Calculated properties

We ran HSE on PtAl$_{4}$Ge (P4/mmm) and found that its unit cell volume (Z = 1) is 106.8 Å³.